DFT results

Formula & Symmetry & Theory & Magnetic moment [μB per atom] \\
\hline
Al2PBr3 & I-42d & r²SCAN & 0.0 \\